Computed values

| Compound | Space group | Theory | Result |
|---|---|---|---|
| W₆Al₂C₅ | P6₃/mmc, no. 194 | r²SCAN | conventional cell volume 305.5 Å³; number of formula units Z 2 |
| SrZn2PbTeSe3 | Pm | LDA | conventional cell volume (Z = 1) 216.8 Å³ |
| Ni₁₁O₁₂ | C2, no. 5 | r2SCAN+U | conventional cell volume (Z = 2) 428.7 Å³ |
| WHfO₄ | Pmn2₁, no. 31 | PBE | conventional cell volume (Z = 2) 146.3 Å³ |
| Bi2MnAlO6 | Pc | r2SCAN+U+rVV10 | conventional cell volume (20 atoms) 234.8 Å³ |
| HfSe₂Br₂ | C2/m, no. 12 | rVV10 | conventional cell volume 551.9 Å³; number of formula units Z 4 |
| La₂Rh₂PdSi₃ | Amm2, no. 38 | r²SCAN | conventional cell volume (Z = 2) 305.8 Å³; volume per atom 19.11 Å³ |
| LaFeO₄ | I4₁/amd, no. 141 | PBE | conventional cell volume (Z = 4) 367.0 Å³; volume per atom 15.29 Å³ |
| Y₂Ag₃ | I4/mmm, no. 139 | PBEsol | conventional cell volume (10 atoms) 215.6 Å³ |
| Cu₄Zn₂SnGeSe₈ | C2, no. 5 | PBEsol | conventional cell volume 707.0 Å³; number of formula units Z 2; volume per atom 22.09 Å³ |
| Pd₃Bi | Pmma, no. 51 | PBEsol | conventional cell volume 269.7 Å³; number of formula units Z 4 |
| Y₂ZrScP₂ | Immm, no. 71 | r²SCAN | conventional cell volume (12 atoms) 250.2 Å³ |
| Fe7IrO12 | R3 | r2SCAN+U | conventional cell volume (hexagonal axes, Z = 3) 616.2 Å³ |
| IrCu2Al3 | P4/mmm | LDA | conventional cell volume 76.33 Å³; number of formula units Z 1 |
| BaSrGa₂Sn₂ | P4mm, no. 99 | PBEsol | conventional cell volume 177.9 Å³; number of formula units Z 1 |
| spinel trinickel tetrasulfide | - | PET-OMat-S (machine-learned potential) | conventional cell volume 838.1 Å³; number of atoms in the cell 56 |
| Y₃HfAl₈ | P3m1, no. 156 | PBEsol | conventional cell volume 229.1 Å³; number of atoms in the cell 12 |
| PaRu₃C | Pm-3m, no. 221 | r²SCAN | conventional cell volume (Z = 1) 71.70 Å³ |
| CdPuO₄ | C2/m, no. 12 | r²SCAN | conventional cell volume 149.2 Å³; number of formula units Z 2 |
| Co3PtNi3 | R3m | EAM (force field) | conventional cell volume (hexagonal axes) 242.5 Å³; number of formula units Z 3; volume per atom 11.55 Å³ |
| PbSnS₂ | R-3m, no. 166 | PBEsol | conventional cell volume (hexagonal axes) 296.0 Å³; number of atoms in the cell 12 |
| Ag2InAlSe4 | Fmm2 | MACE-MPA-0 (machine-learned potential) | conventional cell volume 867.7 Å³; number of formula units Z 4 |
| TiNi₂Si₃ | R3m, no. 160 | PET-OMat-S (machine-learned potential) | conventional cell volume (hexagonal axes, 18 atoms) 249.9 Å³ |
| alpha-LiFeO2-type lithium indate | - | PBEsol | conventional cell volume 173.2 Å³; number of formula units Z 4 |